Formula	Method	Result
film of Fd-3m C (100) on P4<sub>1</sub>2<sub>1</sub>2 SiO<sub>2</sub> (001)	r²SCAN+rVV10	shortest distance across 1.40 Å; interface dipole -1.18 eV
Im-3 IrSb3(110) on Pm-3m RbCaF3(110)	r²SCAN+rVV10	shortest distance across 2.09 Å
film of I4<sub>1</sub>/amd Mo<sub>2</sub>N (001) on I4/mmm Ba<sub>2</sub>SnO<sub>4</sub> (001)	r²SCAN+rVV10	shortest distance across 2.35 Å; interface dipole 2.94 eV
film of P4<sub>3</sub>2<sub>1</sub>2 SiO<sub>2</sub> (100) on P6<sub>3</sub>mc CdS (0001)A	r²SCAN+rVV10	shortest distance across 2.08 Å
film of P-4m2 Ga<sub>2</sub>AsP (001) [zincblende (100)] on F-43m BeTe (100), coincidence cell 2	r²SCAN+rVV10	shortest distance across 2.18 Å
film of Im-3m Fe (110) on F-43m ZnSe (110)	r²SCAN+rVV10	shortest distance across 2.44 Å; interface dipole 0.866 eV
film of P6<sub>3</sub>/m Nb<sub>3</sub>S<sub>4</sub> (10-10) on Pnma CaSnO<sub>3</sub> (001)	r²SCAN+rVV10	shortest distance across 1.97 Å; interface dipole -0.111 eV
film of R-3 ZnTiO<sub>3</sub> (0001) on P4<sub>2</sub>/mnm GeO<sub>2</sub> (101)	r²SCAN+rVV10	shortest distance across 2.05 Å
P3121 AlPO4(10-10) on Fd-3m C(110), fit 2	r²SCAN+rVV10	shortest distance across 1.46 Å
film of P6<sub>2</sub>22 NbGe<sub>2</sub> (0001) on R-3m B (10-11)	r²SCAN+rVV10	shortest distance across 2.04 Å
film of Fm-3m TaN (100) on R-3m Bi<sub>2</sub>Te<sub>3</sub> (0001)	r²SCAN+rVV10	shortest distance across 2.99 Å
film of Pnma Co<sub>2</sub>Si (100) on Fd-3m C (100)	r²SCAN+rVV10	shortest distance across 1.89 Å; interface dipole -1.36 eV
I4/mcm TiSb2(101) on I4/mcm AgAuF4(110)	r²SCAN+rVV10	shortest distance across 1.80 Å; interface dipole -0.90 eV
film of P-3m1 Co<sub>2</sub>AlSi<sub>2</sub> (01-11) on R-3 CaPtF<sub>6</sub> (01-12)	r²SCAN+rVV10	shortest distance across 1.66 Å; interface dipole -1.53 eV
I4/mmm MoSi2(001) on P63/mmc MoTe2(0001)	r²SCAN+rVV10	shortest distance across 2.80 Å; interface dipole 0.396 eV
film of I4/mmm MoSi<sub>2</sub> (001) on I-42d AgGaS<sub>2</sub> (110)	r²SCAN+rVV10	shortest distance across 2.20 Å; interface dipole -0.327 eV
film of Fm-3m Cu (111) on R-3c RhF<sub>3</sub> (0001), coincidence cell 3	r²SCAN+rVV10	shortest distance across 1.93 Å; interface dipole -2.00 eV
I41/amd Sn(100) on I41md NbAs(001)	r²SCAN+rVV10	shortest distance across 2.78 Å
film of C2/m NbAs<sub>2</sub> (20-1) on R3m InGaZnO<sub>4</sub> (11-20)	r²SCAN+rVV10	shortest distance across 1.83 Å; interface dipole 0.65 eV
I4/mmm In(101) on Fm-3m PbF2(110)	r²SCAN+rVV10	shortest distance across 2.45 Å; interface dipole 0.656 eV
film of I-42d CdGeAs<sub>2</sub> (100) on P-4m2 InGaAs<sub>2</sub> (001) [zincblende (100)], coincidence cell 3	r²SCAN+rVV10	shortest distance across 2.41 Å
film of P6<sub>3</sub>/mmc C (0001) on Pm-3n V<sub>3</sub>Sn (100)	r²SCAN+rVV10	shortest distance across 2.26 Å; contact potential 0.53 eV
film of Fm-3m Pt (111) on P2/c InTaO<sub>4</sub> (110)	r²SCAN+rVV10	shortest distance across 2.05 Å; interface dipole 0.549 eV
film of P6<sub>4</sub>22 TaSi<sub>2</sub> (10-10) on F-43m InSb (110)	r²SCAN+rVV10	shortest distance across 2.77 Å; interface dipole -0.46 eV